* amorphous Si$_{0.6}$Ta$_{0.4}$O$_{1.31}$N$_{0.59}$: DFT-r2SCAN (remark: a learned potential made the glass) formation energy -2.228 eV/atom
* K$_{2}$Au$_{2}$SnS$_{4}$ [P$\bar{1}$, triclinic], electrons as charge carriers: r2SCAN + spin-orbit coupling Seebeck coefficient at 600 K (doping 1e+18 per cm³) -505 μV/K, Seebeck coefficient at 600 K (doping 1e+19 per cm³) -310 μV/K, Seebeck coefficient at 600 K (doping 1e+20 per cm³) -138 μV/K, Seebeck coefficient at 600 K (doping 1e+21 per cm³) -70 μV/K